Calculated properties

r2SCAN+rVV10 with HSE06 band edges gives V_H in triclinic C15H15NO8 (P-1) (2i site at (0.33, 0.85, 0.48)) a no. of unpaired electrons for defect charge 0 of 1.